Calculated properties

Ti12SnSb3 [Pmmm] by r²SCAN → antimony 5s occupation number per atom 1.5, antimony 5s band centre (filled states only, Fermi level at zero) -10.64 eV, antimony 5p occupation number per atom 3.8, antimony 5p band centre (filled states only, Fermi level at zero) -4.09 eV
CaMgPd [P-62m] by r²SCAN → small-sphere absorption in water over the 400–700 nm range 35 μm²/μm³, small-sphere absorption in water over the 700–1350 nm range 3.5 μm²/μm³